First-principles data

LaCeNi2O6 [R32] was studied in DFT-PBEsol, where its highest zone-centre vibration of the computed cell equals 575.1 cm⁻¹.
Rh2HgGa [P42/mmc] was studied in SevenNet-0 (machine-learned potential), where its lowest optical phonon at the zone centre (negative if imaginary) equals 26.90 cm⁻¹.
Within DFT-HSE06, Al-site Mo (Mo_Al) in a-AlN (average over sites) (remark: this method missed its lab check in oxides; a learned potential made the glass; often inside a band) is found to have a vertical level above valence band (charge +2 to +3) of -0.48 eV, a vertical level below conduction band (charge +2 to +3) of 4.01 eV, a vertical level above valence band (charge 0 to -1) of 3.44 eV and a vertical level below conduction band (charge 0 to -1) of 0.06 eV.
NdYS3 [Pnma] was studied in r2SCAN shifted to the HSE06 gap (remark: 4f levels left out), where its calculated onset above band gap equals 0.52 eV, its onset of direct absorption at 10 per μm equals 3.06 eV, its direct absorption at 589 nm equals 1.0 per μm and its efficiency of an ideal solar cell 0.5 μm thick by direct absorption equals 12.7 %.